Computed values

r2SCAN+rVV10 gives amorphous Ge10Sb24Se66 (remark: a learned potential made the glass) a mean Born charge (Ge) of 2.56 e, a mean Born charge (Sb) of 3.10 e and a mean Born charge (Se) of -1.52 e. r2SCAN+rVV10 predicts that amorphous Hf0.6Lu0.4OxNy (N/(N+O) = 0.5) (remark: a learned potential made the glass) has a mean Born charge (Hf) of 4.56 e, a mean Born charge (Lu) of 3.67 e, a mean Born charge (N) of -3.20 e and a mean Born charge (O) of -2.66 e. r2SCAN+rVV10 gives amorphous Al70B25Zr5 oxide (remark: a learned potential made the glass) a mean Born charge (Al) of 2.83 e, a mean Born charge (B) of 2.24 e, a mean Born charge (O) of -1.81 e and a mean Born charge (Zr) of 4.52 e. r2SCAN+rVV10 predicts that amorphous Si0.76Al0.24OxNy (N/(N+O) = 0.57) (remark: a learned potential made the glass) has a mean Born charge (Al) of 2.81 e, a mean Born charge (N) of -2.28 e, a mean Born charge (O) of -1.93 e and a mean Born charge (Si) of 3.20 e. r2SCAN+rVV10 predicts that amorphous La0.6Zr0.4O1.7 (remark: a learned potential made the glass) has a mean Born charge (La) of 4.19 e, a mean Born charge (O) of -2.63 e and a mean Born charge (Zr) of 4.92 e. r2SCAN+rVV10 predicts that amorphous Ti0.83Al0.17O1.915 (remark: a learned potential made the glass) has a mean Born charge (Al) of 3.35 e, a mean Born charge (O) of -2.55 e and a mean Born charge (Ti) of 5.18 e. r2SCAN+rVV10 predicts that amorphous Ta71Ti17Ge12 oxide (remark: a learned potential made the glass) has a mean Born charge (Ge) of 4.08 e, a mean Born charge (O) of -2.42 e, a mean Born charge (Ta) of 6.14 e and a mean Born charge (Ti) of 4.93 e. r2SCAN+rVV10 predicts that amorphous Zr54La46 oxynitride with 11% N (remark: a learned potential made the glass) has a mean Born charge (La) of 4.24 e, a mean Born charge (N) of -3.24 e, a mean Born charge (O) of -2.66 e and a mean Born charge (Zr) of 4.85 e. r2SCAN+rVV10 predicts that amorphous Hf0.56Al0.35Si0.09O1.825 (remark: a learned potential made the glass) has a mean Born charge (Al) of 2.98 e, a mean Born charge (Hf) of 4.77 e, a mean Born charge (O) of -2.20 e and a mean Born charge (Si) of 3.47 e. r2SCAN+rVV10 gives amorphous As26Te50Se24 (remark: a learned potential made the glass) a mean Born charge (As) of 1.63 e, a mean Born charge (Se) of -1.38 e and a mean Born charge (Te) of -0.18 e.